CoIrGe<sub>2</sub> (space group P2<sub>1</sub>, No. 4)
functional: r²SCAN
volume of the conventional unit cell (Z = 2): 110.4 Å³

CaRu<sub>2</sub>B<sub>2</sub> (space group P2/m, No. 10)
functional: r²SCAN
volume of the conventional unit cell (Z = 4): 266.0 Å³

LuSbTe (space group P4/nmm, No. 129)
functional: r²SCAN
volume of the conventional unit cell (6 atoms): 162.8 Å³

zinc-blende aluminium antimonide
functional: GGA-PBE
volume of the conventional unit cell (8 atoms): 242.1 Å³
volume per atom: 30.26 Å³

L10 NiFe
functional: GGA-PBE
volume of the conventional unit cell: 22.57 Å³
number of atoms in the cell: 2
volume per atom: 11.28 Å³

KInBiH (space group P3m1)
functional: vdW-DF2
volume of the conventional unit cell: 129.2 Å³
number of formula units Z: 1
volume per atom: 32.31 Å³

InGa<sub>2</sub>SbBi<sub>2</sub> (space group P3m1, No. 156)
functional: vdW-DF-cx
volume of the conventional unit cell (Z = 1): 202.6 Å³

LaZr<sub>2</sub>Ga<sub>2</sub> (space group I4/mmm, No. 139)
functional: r²SCAN
volume of the conventional unit cell (Z = 2): 237.7 Å³